Calculated properties

Task: estimate the r2SCAN meta-GGA result for amorphous Fe–Co–Si–B (62 at.% Fe, 12 at.% Co, 10 at.% Si and 16 at.% B) (remark: a learned potential made the glass).
Answer: isochoric specific heat capacity from harmonic phonons at 100 K 0.235 J g⁻¹ K⁻¹, isochoric specific heat capacity from harmonic phonons at 150 K 0.337 J g⁻¹ K⁻¹, isochoric specific heat capacity from harmonic phonons at 200 K 0.398 J g⁻¹ K⁻¹, isochoric specific heat capacity from harmonic phonons at 250 K 0.437 J g⁻¹ K⁻¹, isochoric specific heat capacity from harmonic phonons at 300 K 0.463 J g⁻¹ K⁻¹ and isochoric specific heat capacity from harmonic phonons at 400 K 0.492 J g⁻¹ K⁻¹